According to r²SCAN+U, triclinic CaFeLa₂O₆ (space group P-1, triclinic) has a splitting between the top valence band and the next same-spin band of 0.45 eV.
At the r²SCAN+rVV10 with HSE06 band edges level, cubic SrZrO₃(100) with a CuCrO₂(1-102) overlayer shows an Ev(film) - Ev(substrate) of 1.76 eV and an Ec(film) - Ec(substrate) of 0.169 eV.
At the r²SCAN+rVV10 level, a (001)-oriented orthorhombic AsCsIn₂Sb surface (space group Pnma, orthorhombic) shows a work function Φ of 3.7 eV.
According to r²SCAN, tetragonal BMn₂ (remark: has imaginary modes; without LO-TO splitting) has a top zone-centre optical mode of 620 1/cm.
According to r²SCAN, rhombohedral InIrZr₆ (space group R-3, rhombohedral) has a Bader partial charge averaged over Zr sites of 0.72 e, a Bader partial charge averaged over Ir sites of -2.87 e and a Bader partial charge averaged over In sites of -1.44 e.
According to r²SCAN, monoclinic Hf₂Mg₃N₆Zr (space group C2/m, monoclinic) has an electron effective mass along a of 0.36 m_e, an electron effective mass along b of 0.37 m_e and a me* (⊥ ab) of 0.41 m_e.
According to r²SCAN, orthorhombic CNiZr₃ (space group Cmcm, orthorhombic) has an electric field gradient (EFG) Vzz at nickel nuclei of 4.72 ×10²¹ V/m², an electric field gradient asymmetry η at the nickel nucleus of 0.81, an absolute value of eQV_zz/h at the nickel nucleus of 18.5 MHz, a highest ν_NQR(Ni) of 10.2 MHz, an electric field gradient (EFG) Vzz at carbon nuclei of 0.56 ×10²¹ V/m² and an electric field gradient asymmetry η at the carbon nucleus of 0.01.
According to r²SCAN, tetragonal Ag₂Au₉Pt (space group P4/mmm, tetragonal) has a L* (CIELAB colour) of 82, an a* of 4, a b* (CIELAB color) of 10 and a CIELAB chroma C* of 11.